DFT results

r2SCAN predicts that B2 cobalt monosilicide has a cell volume V of 21.10 Å³ and a number of formula units Z of 1. PET-MAD-S 1.6 (machine-learned potential) predicts that monoclinic Cs2SrSn2SeS3 (space group Cm, monoclinic) has a cell volume V of 601.1 Å³ and a number of formula units Z of 2. Hartree-Fock gives rhombohedral Hf3PtS7Te (space group R3m, rhombohedral) a cell volume V (hexagonal axes) of 913.1 Å³ and a number of formula units Z of 3. r2SCAN gives hexagonal beta-CuCNS a cell volume V (Z = 2) of 135.7 Å³.